Computed values

At the DFT-HSE06 level, Sc3Ru2Ni (P4/mmm) shows a volume of the conventional unit cell of 96.45 Å³ and a number of atoms in the cell of 6.
At the r²SCAN+rVV10 level, rhombohedral Bi₂SiTe₄ (R3̄m, no. 166) shows a cell volume (hexagonal axes, 21 atoms) of 668.6 Å³ and a volume per atom of 31.84 Å³.